Calculations on CdSiAs2 in C222 with DFT-r2SCAN yield a unit cell volume (Z = 6) of 574.1 Å³ and a volume per atom of 23.92 Å³.
Calculations on tetragonal Sc<sub>2</sub>In<sub>2</sub>As<sub>3</sub>N in I4/mmm, #139 with DFT-PBEsol yield a unit cell volume of 310.9 Å³ and a number of formula units Z of 2.
Calculations on Ba5SnTe6 in C2/m with r²SCAN+rVV10 yield a unit cell volume of 992.6 Å³, a number of formula units Z of 2 and a volume per atom of 41.36 Å³.
Calculations on monoclinic MnNb<sub>2</sub>TeS<sub>3</sub> in Cc, #9 with r²SCAN+rVV10 yield a unit cell volume of 546.3 Å³ and a number of formula units Z of 4.
Calculations on orthorhombic SrCa<sub>3</sub>Pt in Pbcm, #57 with DFT-r2SCAN yield a unit cell volume of 709.0 Å³ and a number of atoms in the cell of 20.
Calculations on rhombohedral cesium germanium bromide in R3m, #160 with PET-OMAD-S (machine-learned potential) yield a unit cell volume (hexagonal axes, Z = 3) of 502.9 Å³ and a volume per atom of 33.52 Å³.
With PET-OMat-S (machine-learned potential), we obtain for rhombohedral AgNi<sub>8</sub>In<sub>3</sub> in R3m, #160 a unit cell volume (hexagonal axes) of 494.9 Å³, a number of atoms in the cell of 36 and a volume per atom of 13.75 Å³.
With DFT-r2SCAN, we obtain for tetragonal RhCuPt<sub>3</sub> in I4mm, #107 a unit cell volume (10 atoms) of 145.4 Å³.
Calculations on rock salt calcium sulfide with DFT-PBEsol yield a unit cell volume (8 atoms) of 179.3 Å³.
With DFT-r2SCAN, we obtain for rhombohedral Mg<sub>3</sub>Rh<sub>4</sub>Ge in R-3m, #166 a unit cell volume (hexagonal axes) of 342.0 Å³ and a number of atoms in the cell of 24.
With DFT-PBEsol, we obtain for monoclinic thallium(I) trithiocarbonate in C2/c, #15 a unit cell volume of 565.8 Å³ and a number of formula units Z of 4.
Calculations on monoclinic AgCd<sub>2</sub>InSe<sub>4</sub> in Cm, #8 with PET-OMat-S (machine-learned potential) yield a unit cell volume of 471.5 Å³ and a number of formula units Z of 2.
With DFT-r2SCAN, we obtain for orthorhombic FeRuZn<sub>6</sub> in Cmcm, #63 (remark: not the ground state) a unit cell volume of 425.4 Å³, a number of formula units Z of 4 and a volume per atom of 13.29 Å³.
With PET-MAD-S 1.6+D3(BJ) (machine-learned potential), we obtain for rhombohedral K<sub>2</sub>ScTlBr<sub>6</sub> in R3, #146 a unit cell volume (hexagonal axes, Z = 6) of 2113 Å³.
With DFT-r2SCAN, we obtain for tetragonal BaSr<sub>2</sub>SnO in P4/mmm, #123 a unit cell volume (5 atoms) of 146.0 Å³ and a volume per atom of 29.19 Å³.
With r²SCANh, we obtain for cubic Ba<sub>2</sub>InSbO<sub>6</sub> in Fm-3m, #225 a unit cell volume (Z = 4) of 564.8 Å³ and a volume per atom of 14.12 Å³.
With r²SCAN+U, we obtain for orthorhombic Li<sub>3</sub>Mg<sub>2</sub>Ni<sub>2</sub>IrO<sub>8</sub> in Cmm2, #35 a unit cell volume (32 atoms) of 290.2 Å³.
With DFT-PBEsol, we obtain for monoclinic Ag<sub>6</sub>AsPTe<sub>8</sub> in Pm, #6 a unit cell volume of 475.6 Å³ and a number of formula units Z of 1.
Calculations on SiGe3 in I-42d with DFT-PBEsol yield a unit cell volume (16 atoms) of 352.3 Å³.
With MACE-MPA-0 (machine-learned potential), we obtain for rhombohedral RuIr<sub>3</sub>S<sub>8</sub> in R-3, #148 a unit cell volume (hexagonal axes, 36 atoms) of 555.5 Å³.
Calculations on monoclinic Pb<sub>2</sub>Zn<sub>2</sub>STe<sub>2</sub>Se in Pm, #6 with DFT-r2SCAN yield a unit cell volume (8 atoms) of 234.3 Å³.
Calculations on monoclinic Sc<sub>3</sub>BiPO in P2<sub>1</sub>/m, #11 with DFT-r2SCAN yield a unit cell volume (Z = 2) of 255.6 Å³ and a volume per atom of 21.30 Å³.
Calculations on rhombohedral RaCo<sub>2</sub>(PO<sub>4</sub>)<sub>2</sub> in R-3, #148 with r²SCAN+U yield a unit cell volume (hexagonal axes) of 493.4 Å³, a number of atoms in the cell of 39 and a volume per atom of 12.65 Å³.
With DFT-r2SCAN, we obtain for Ga3AlAs4 in P-4m2 a unit cell volume of 182.3 Å³ and a number of formula units Z of 1.